Ba2Ca2BiAsO [I4mm] by r2SCAN+rVV10 -> energy above hull 13 meV/atom, cohesive energy 4.37 eV/atom, density 5.39 g/cm³, formation energy with spin-orbit coupling -1.883 eV/atom
trigonal Pd3S8V2 [P-3m1] by HSE06+SOC -> undoped carriers of each sign (900 K) 8.5e+15 per cm³
CaAlGeF [P4/nmm] by r2SCAN shifted to the HSE06 gap -> theoretical onset above band gap 1.29 eV, onset of direct absorption at 10 per μm 2.68 eV, direct absorption at 589 nm 3.4 per μm, efficiency of an ideal solar cell 0.5 μm thick by direct absorption 1.3 %
monoclinic Ca2O4V [P21/c] by r2SCAN+U shifted to the HSE06 gap -> refractive index at long wavelengths 1.92, electronic permittivity 3.67, refractive index at 589 nm 1.96, birefringence at long wavelengths 0.097, birefringence at 589 nm 0.108, Abbe number 23
YSc2Zr2 [P4/mbm] by DFT-r2SCAN -> states at the Fermi level per eV per atom of its element (Y 4d) 0.56, states at the Fermi level per eV per atom of its element (Sc 3d) 0.79, states at the Fermi level per eV per atom of its element (Zr 4d) 0.84
monoclinic GeSe3Sr [C2/m] by DFT-HSE06 -> electronic permittivity 6.09, refractive index 2.47, birefringence 0.282, reflectance below the gap 0.179, electronic polarisability 20.7 Å³ per formula unit
monoclinic CaCuGaMg [C2/m] by DFT-r2SCAN -> wavelength (dip in reflectance) 410 nm, reflectance (dip in reflectance) 54 %
orthorhombic HfZr3 [Pmmn] by DFT-r2SCAN -> permittivity at 633 nm (ε1) -2.1, permittivity at 633 nm (ε2) 30